Calculated properties

With r2SCAN meta-GGA, we obtain for Nb2VMo5 intermetallic (I4/mmm, tetragonal) a unit cell volume of 253.3 Å³ and a number of atoms in the cell of 16.

Calculations on Na2GeTeO6 (P-31c, trigonal) with r2SCAN meta-GGA yield a unit cell volume (20 atoms) of 239.2 Å³ and a volume per atom of 11.96 Å³.

With N12, we obtain for MgMn4Sn intermetallic (F-43m, cubic) a unit cell volume of 309.8 Å³ and a number of formula units Z of 4.

With DFT (PBEsol), we obtain for CdHgZn2Se3S (Pm) a unit cell volume of 195.3 Å³, a number of atoms in the cell of 8 and a volume per atom of 24.41 Å³.

With r2SCAN+rVV10, we obtain for Ti3MoWAl intermetallic (I4/mmm, tetragonal) a unit cell volume of 382.6 Å³ and a number of atoms in the cell of 24.

With PET-OMAD-S (machine-learned potential), we obtain for niobium molybdenum nitride (NbMoN) (P4/nmm, tetragonal) a unit cell volume of 73.12 Å³ and a number of formula units Z of 2.

With MACE-MPA-0 (machine-learned potential), we obtain for lead copper cadmium oxide (Pb2CuCdO4) (P4/mmm, tetragonal) a unit cell volume of 136.2 Å³ and a number of formula units Z of 1.

With r2SCAN+rVV10, we obtain for potassium copper niobium selenide (K2CuNbSe4) (Fddd, orthorhombic) a unit cell volume (Z = 8) of 1816 Å³.